Computed values

Formula	Space group	Method	Electron effective mass m* [m_e]
SbAsO4	No. 88	DFT-LDA	0.57